Computed values

| formula | space group | functional | remark | result |
|---|---|---|---|---|
| rhodium indium tin selenide Rh<sub>3</sub>InSnSe<sub>2</sub> | No. 166 | HSE06 + spin-orbit coupling | - | Seebeck coefficient at zero doping and 300 K with 1/τ(E) ∝ DOS(E) 59 uV/K; Seebeck coefficient at zero doping and 600 K with 1/τ(E) ∝ DOS(E) 82 uV/K; Seebeck coefficient at zero doping and 900 K with 1/τ(E) ∝ DOS(E) 67 uV/K |
| Sr<sub>2</sub>CuInO<sub>3</sub>S | No. 129 | r2SCAN + spin-orbit coupling | The undoped crystal's own electrons and holes change the coefficient by 10 μV/K or more up to 10¹⁸ per cm³ at 900 K, and the second set's often at heavier doping and lower temperature too. Those values hang on the gap, and on giving electrons and holes the same relaxation time. r2SCAN usually makes a gap too narrow. HSE06 gives these bands a gap of 2.00 eV | Seebeck coefficient at zero doping and 600 K with 1/τ(E) ∝ DOS(E) -980 uV/K; Seebeck coefficient at zero doping and 900 K with 1/τ(E) ∝ DOS(E) -658 uV/K |
| strontium gold scandium telluride SrAuScTe<sub>3</sub> | No. 11 | r2SCAN + spin-orbit coupling | The undoped crystal's own electrons and holes change the coefficient by 10 μV/K or more up to 10¹⁹ per cm³ at 600 K and up to 10¹⁹ at 900 K, and the second set's often at heavier doping and lower temperature too. Those values hang on the gap, and on giving electrons and holes the same relaxation time. r2SCAN usually makes a gap too narrow. HSE06 gives these bands a gap of 0.57 eV | Seebeck coefficient at zero doping and 300 K with 1/τ(E) ∝ DOS(E) 218 uV/K; Seebeck coefficient at zero doping and 600 K with 1/τ(E) ∝ DOS(E) 90 uV/K; Seebeck coefficient at zero doping and 900 K with 1/τ(E) ∝ DOS(E) 41 uV/K |
| BaMg<sub>3</sub>Sn<sub>2</sub> intermetallic | No. 12 | HSE06 + spin-orbit coupling | - | Seebeck coefficient at zero doping and 300 K with 1/τ(E) ∝ DOS(E) 14 uV/K; Seebeck coefficient at zero doping and 600 K with 1/τ(E) ∝ DOS(E) 23 uV/K; Seebeck coefficient at zero doping and 900 K with 1/τ(E) ∝ DOS(E) 27 uV/K |